{"formula": "TaNbVW", "sg": "F-43m", "xc": "r2SCAN meta-GGA", "unit cell volume [Å³]": 265.4, "number of atoms in the cell": 16}
{"formula": "CsNb16Si4Te16", "sg": "I4/m, no. 87", "xc": "r2SCAN+rVV10", "unit cell volume [Å³]": 2095, "number of formula units Z": 2, "volume per atom [Å³]": 28.31}
{"formula": "Zr2Zn3Al", "sg": "Pmm2", "xc": "r2SCAN meta-GGA", "unit cell volume [Å³]": 103.3, "number of formula units Z": 1, "volume per atom [Å³]": 17.22}
{"formula": "Al3Cu2Ni", "sg": "Imma, no. 74", "xc": "BEEF-vdW", "unit cell volume [Å³]": 361.8, "number of atoms in the cell": 24, "volume per atom [Å³]": 15.07}
{"formula": "SrLaAgSe3", "sg": "Cmcm, no. 63", "xc": "DFT-LDA", "unit cell volume (24 atoms) [Å³]": 614.8}
{"formula": "KMnF4", "sg": "P21/c", "xc": "GGA-PBE", "unit cell volume [Å³]": 186.2, "number of atoms in the cell": 12}
{"formula": "Ruddlesden-Popper Ba2SnO4", "sg": "I4/mmm", "xc": "GGA-PBEsol", "unit cell volume [Å³]": 228.5, "number of atoms in the cell": 14}
{"formula": "PoTeSe4", "sg": "P2/m, no. 10", "xc": "DFT-LDA", "unit cell volume (12 atoms) [Å³]": 322.3, "volume per atom [Å³]": 26.86}
{"formula": "KAu2PSe4", "sg": "I222", "xc": "GGA-PBEsol", "unit cell volume (Z = 2) [Å³]": 429.7, "volume per atom [Å³]": 26.86}
{"formula": "CsLuS2", "sg": "R-3m, no. 166", "xc": "r2SCAN meta-GGA", "unit cell volume (hexagonal axes, 12 atoms) [Å³]": 333.7}
{"formula": "Hg3SSeTe", "sg": "Imm2", "xc": "r2SCAN meta-GGA", "unit cell volume (Z = 2) [Å³]": 364.0}
{"formula": "Ni3PtSi8", "sg": "Pm-3m, no. 221", "xc": "PET-OMAD-S (machine-learned potential)", "unit cell volume (12 atoms) [Å³]": 165.7}